Task: estimate the r2SCAN result for the lanthanum platinum aluminum silicide La2PtAl6Si4 [R-3m, rhombohedral].
Answer: wavelength (dip in reflectance) 490 nm and reflectance (dip in reflectance) 45 %

Task: estimate the r2SCAN result for HfNiRhZn [I-4m2].
Answer: wavelength (dip in reflectance) 500 nm and reflectance (dip in reflectance) 45 %

Task: estimate the r2SCAN result for the Sc-Al-Sn compound ScAlSn [Cmcm, orthorhombic].
Answer: wavelength (dip in reflectance) 560 nm and reflectance (dip in reflectance) 52 %

Q: What does r2SCAN give for the Ba-Au-In-Al compound BaAu4In2Al [R-3m, rhombohedral]?
A: The wavelength (dip in reflectance) is 620 nm and the reflectance (dip in reflectance) is 64 %.